First-principles data

PBEsol run on tetragonal ZrHf2SiSe8 (#111) finished: optical constant k at λ = 193 nm = 2.067
LDA run on tetragonal ZnCuRhHf (#119) finished: electronic DOS in a window of about ±0.2 eV centered on the Fermi energy = 0.435 states/eV per atom, Fermi velocity averaged over the Fermi surface = 2.584 10⁵ m/s
r2SCAN run on monoclinic UY2EuN4 (#11) finished: net magnetization = 1.0 μB/atom
r2SCAN run on rhombohedral ZnHfS3O12 (#161) finished: ΔHf = -1.9 eV/atom
r2SCAN with HSE06 band edges run on triclinic V2Bi4O11 (#2), Pb on the Bi site, 2i Wyckoff site with reduced coordinates (0.26, 0.09, 0.35) finished: 300 K emission peak width (FWHM) for capture of a CBM electron by the 0 charge state = 0.60 eV
r2SCAN run on tetragonal Cu4La4O4Se3S (#99) finished: mean vibrational wavenumber of the La sublattice = 135 cm⁻¹, mean vibrational wavenumber of the Cu sublattice = 91 cm⁻¹, mean vibrational wavenumber of the O sublattice = 376 cm⁻¹, mean vibrational wavenumber of the Se sublattice = 137 cm⁻¹, mean vibrational wavenumber of the S sublattice = 220 cm⁻¹
r2SCAN+rVV10 run on orthorhombic SnCd2MgO4 (#38), neutral Mg self-interstitial, 32 atoms/cell (remark: doubtful) finished: net μ_spin per cell = 0.227 μB, maximum local spin moment = 0.070 μB
PBEsol run on cubic BiCoTi (#216) finished: net magnetization = 0.0 μB/atom
r2SCAN run on tetragonal GaRh4La2Ge3 (#115) finished: λe-ph = 0.85, percentage of the electron-phonon coupling constant λ from the three lowest branches = 46 %, critical temperature for superconductivity = 4.3 K, anisotropic Tc = 4.5 K, McMillan Tc = 4.7 K, superconducting transition temperature from the Allen–Dynes formula = 4.9 K
r2SCAN run on monoclinic NbK3O3S (#11) finished: ΔE_hull = 20 meV per atom, atomisation energy per atom = 4.75 eV/atom, ρ_calc = 2.68 g cm⁻³
r2SCAN+rVV10 run on cubic NdZn(111)/trigonal CaMg2As2(0001) finished: minimum atom–atom distance between film and substrate = 2.62 Å, interface dipole potential step ΔV = -0.337 eV
r2SCAN run on tetragonal CuPd6Mn (#123) finished: bulk modulus B = 169 GPa